r²SCAN+U gives Bi2 Ni1 O6 Tl1 (space group R3, #146) a net spin moment of 0.30 μB/atom.
r²SCAN gives Mg6 N8 Se1 W1 (space group Pm, #6) a volumetric mass density of 4.32 g cm⁻³, an energy relative to competing phases of 148 meV per atom and an energy of cohesion of 4.46 eV atom⁻¹.